Computed values

compound & symmetry & method & result \\
\hline
La$_{5}$YSnSiC$_{2}$ & Immm, orthorhombic & r2SCAN & unit-cell volume (20 atoms) 539.5 Å³; volume per atom 26.97 Å³ \\
V7Ga & Im-3m & PBE & unit-cell volume 216.8 Å³; number of atoms in the cell 16; volume per atom 13.55 Å³ \\
Gd$_{3}$BiTi$_{4}$O$_{14}$ & P2$_{1}$, monoclinic & r²SCAN+U & unit-cell volume 533.3 Å³; number of atoms in the cell 44; volume per atom 12.12 Å³ \\
BaFCl & F-43m, cubic & LDA & unit-cell volume 306.1 Å³; number of formula units Z 4 \\
Sr$_{2}$CaPuO$_{6}$ & P2$_{1}$/c, monoclinic & r²SCAN+U & unit-cell volume (20 atoms) 300.4 Å³ \\
Er$_{3}$Al$_{5}$O$_{12}$ (erbium aluminum garnet) & Ia-3d, cubic & LDA & unit-cell volume (Z = 8) 1645 Å³; volume per atom 10.28 Å³ \\
Cu$_{3}$Si (tricopper silicide) & Fm-3m, cubic & PBE & unit-cell volume (16 atoms) 196.3 Å³; volume per atom 12.27 Å³ \\
K2NaAg2Cl7 & I4/mmm & r²SCAN+rVV10 & unit-cell volume (Z = 2) 630.0 Å³ \\
Rb2TlSbO4 & Imm2 & r²SCAN+D3(BJ)-ATM & unit-cell volume 348.8 Å³; number of formula units Z 2 \\
CrF$_{3}$ (chromium(III) fluoride) & Imma, orthorhombic & r²SCAN+U & unit-cell volume (16 atoms) 200.2 Å³ \\
EuRh4BH2 & Cmmm & r2SCAN & unit-cell volume 395.8 Å³; number of atoms in the cell 32; volume per atom 12.37 Å³ \\
TlBa$_{2}$InO$_{5}$ & Ima2, orthorhombic & r2SCAN & unit-cell volume 622.8 Å³; number of formula units Z 4 \\
RaPdO$_{3}$ & P6$_{3}$mc, hexagonal & TM & unit-cell volume 154.3 Å³; number of formula units Z 2 \\
TmNiGa & Pnma, orthorhombic & PBE & unit-cell volume 209.2 Å³; number of atoms in the cell 12 \\
Mo$_{5}$Al & Cmmm, orthorhombic & r²SCAN-L & unit-cell volume (12 atoms) 186.8 Å³; volume per atom 15.56 Å³ \\
Cr$_{3}$Co$_{3}$Ir$_{2}$ & P-6m2, hexagonal & LDA & unit-cell volume 89.18 Å³; number of atoms in the cell 8 \\
SnB$_{2}$TiS$_{6}$ & R-3, rhombohedral & HSE06 & unit-cell volume (hexagonal axes) 607.5 Å³; number of formula units Z 3 \\
Ba13Au14Bi14 & R-3m & r2SCAN & unit-cell volume (hexagonal axes, Z = 3) 4049 Å³ \\
NiPdGe2 & Pmc21 & r2SCAN & unit-cell volume (Z = 2) 117.6 Å³ \\
rutile vanadium dioxide & P4$_{2}$/mnm, tetragonal & PBEsol & unit-cell volume (6 atoms) 57.84 Å³ \\
Zr$_{5}$AlSn$_{3}$ & P6$_{3}$/mcm, hexagonal & r2SCAN & unit-cell volume (18 atoms) 387.7 Å³ \\
Cs$_{2}$RbMgBr$_{5}$ & Immm, orthorhombic & r²SCAN+rVV10 & unit-cell volume 679.7 Å³; number of formula units Z 2 \\
SrMgCuBi$_{2}$ & P3m1, trigonal & LAK & unit-cell volume 156.5 Å³; number of atoms in the cell 5; volume per atom 31.30 Å³ \\
ScTi$_{9}$Te$_{12}$ & C2/m, monoclinic & PBEsol & unit-cell volume (44 atoms) 1008 Å³ \\